Simulation summary

r2SCAN gives TbPS in Pnma (at 600 K) a lattice thermal conductivity within one 100 nm grain (a) of 2.7 W/(m K), a lattice thermal conductivity within one 100 nm grain (b) of 3.5 W/(m K) and a lattice thermal conductivity within one 100 nm grain (c) of 1.3 W/(m K).
HSE06 predicts that Cs2Na2Tc2O3(PO4)2 in P63/m has a net magnetic moment of 0.0 μB/atom.
r2SCAN+rVV10 predicts that tetradymite (Bi14Te13S8) in R-3 has a distance to the next valence band of 0.36 eV.
r2SCAN+U and HSE06 gives nickel vanadium oxide (Ni2V2O7) in P2_1/c a static dielectric constant of 8.
BLYP gives Pb5STe2Se2 in Imm2 a calculated band gap of 0.8 eV.
r2SCAN+rVV10 predicts that MoB (001) [I4_1/amd] grown on InSb (110) [F-43m] has a shortest distance across of 2.36 Å and an interface dipole of 0.609 eV.
r2SCAN gives a neutral In vacancy in Sr2Pt2In in C2/c (In-rich) a formation energy of 2.3 eV.
r2SCAN+U predicts that sodium iron aluminum oxide (Na2FeAlO4) in P2/m has a distance to the next valence band of its spin of 0.20 eV.
r2SCAN+rVV10 predicts that CS2 (113) in Cmce has a surface energy of 0.1 J/m2.
r2SCAN gives Cu3GeS4 in I-42m a shear modulus of 34.0 GPa, a Young's modulus of 90.2 GPa, a Poisson ratio of 0.33, a density of 4.53 g/cm³, a hydrostatic bulk modulus of 86.7 GPa and a universal anisotropy index of 1.0.
r2SCAN predicts that niobium vanadium carbide (NbV2C2) in R-3m has a unscreened plasma energy of free electrons of 4.76 eV, a least unscreened plasma energy over polarisations of 4.70 eV, a lowest plasmon of 23.21 eV, a sunlight absorbed by an opaque piece of 42 %, a daylight through a 10 nm film of 21 % and a width of hyperbolic range of 0.00 eV.
B3LYP predicts that Bi4O3(BO3)2 in P2_1/c has a calculated least direct gap of 4.41 eV. In experiments on Bi4O3(BO3)2 (P21/c), the band gap is 3.02 eV.
r2SCAN predicts that Y2Zn17 in R-3m has a plasma energy (a) of 4.4 eV and a plasma energy (c) of 4.6 eV.
r2SCAN gives lanthanum magnesium niobium oxide (La2MgNbO6) in R-3 a bulk over shear modulus of 2.22, a longitudinal sound speed of 6.33 km/s, a transverse sound speed of 3.36 km/s, a mean sound speed of 3.75 km/s, a Debye temperature of 478 K and a minimum lattice thermal conductivity of 1.3 W/(m K).
r2SCAN and r2SCAN+rVV10 predicts that rhombohedral CsGeBr3 has a largest Pockels coefficient of 47.0 pm/V, a largest n3r of 536 pm/V and a largest n3r over the permittivity along the field of 37.9 pm/V.
r2SCAN predicts that the V-Cr-Fe compound VCrFe14 in Cmmm has a states at the Fermi level of 0.45 per eV per atom.
r2SCAN+rVV10 predicts that NdPt2 (100) [Fd-3m] grown on CaS (100) [Fm-3m] has a shortest distance across of 2.44 Å and an interface dipole of 1.30 eV.
r2SCAN with HSE06 band edges gives the zinc vacancy in inverse spinel Zn2SnO4 in Imma (site 4c at 0.25 0.25 0.25) (remark: further charges may be stable) a zero phonon line (electron capture at charge -1) of 1.61 eV, a relaxation energy (electron capture at charge -1) of 0.86 eV, a mean phonon energy (electron capture at charge -1) of 50 meV, a lower bound on the Huang Rhys factor (electron capture at charge -1) of 17.2, a classical barrier to nonradiative capture (electron capture at charge -1) of 0.16 eV and an emission peak if radiative (electron capture at charge -1) of 0.75 eV.
isotropic Eliashberg theory in PBEsol gives the Li-Nb-Pd compound Li3Nb7Pd2 in P4/mmm a superconducting temperature by isotropic Eliashberg theory of 3.2 K.
r2SCAN+rVV10 gives Cs2H4TeO6 in C2/c an energy above hull of 0.0 meV/atom, a cohesive energy of 3.73 eV/atom, a density of 4.16 g/cm³ and a formation energy with spin-orbit coupling of -1.379 eV/atom.
r2SCAN+rVV10 predicts that amorphous ZnO-Ga2O3-In2O3-WO3 (molar ratio 57.5:14.4:10.6:17.5) (remark: a learned potential made the glass) has an electronic dielectric constant of 3.96 and a static dielectric constant of 13.9.
r2SCAN+U gives LiFe2CrV2O8 in P43212 a net magnetic moment of 0.2 μB/atom.
r2SCAN+rVV10 gives CuAsTe3 in Cmc2_1 a states at Fermi level with spin-orbit coupling of 0.008 per eV per atom.
SOGGA predicts that potassium silver copper oxide (KAg2CuO2) in I4/mmm has a density of states within about 0.2 eV of the Fermi level of 0.140 states/eV per atom.